Simulation summary

Calculations on Hf2TiAl3 [P63/mmc, #194] with r²SCAN yield a DOS at E_F with SOC of 0.66 per eV per atom and a cohesive energy with SOC of 5.00 eV/atom.
Calculations on TiAg3Au12 [P4/mmm] with r²SCAN yield a DOS at E_F with SOC of 0.40 per eV per atom.
With r²SCAN, we obtain for Ni2PdPtTe6 [R3, #146] a DOS at E_F with SOC of 0.46 per eV per atom.
With r²SCAN, we obtain for SrRh4Sb2 [P42/mnm, #136] a DOS at E_F with SOC of 0.66 per eV per atom.
With r²SCAN, we obtain for ordered V3Sn0.75Si0.25 [Pmmm, #47] a DOS at E_F with SOC of 0.87 per eV per atom.
With r²SCAN, we obtain for BaNiIrSi2 [I-4m2, #119] a DOS at E_F with SOC of 0.49 per eV per atom.
Calculations on Cu5Au4Al [P-1] with r²SCAN yield a DOS at E_F with SOC of 0.29 per eV per atom.
Calculations on La6RuTe5 [C2/m, #12] with r²SCAN+rVV10 yield a DOS at E_F with SOC of 0.47 per eV per atom.